Simulation summary

Formula & Symmetry & Functional & Result \\
\hline
B20 PtAl & #198 & r2SCAN meta-GGA & conventional cell volume (8 atoms) 116.5 Å³ \\
In$_3$AlO$_6$ & #8 & r2SCAN meta-GGA & conventional cell volume 242.2 Å³; number of formula units Z 2; volume per atom 12.11 Å³ \\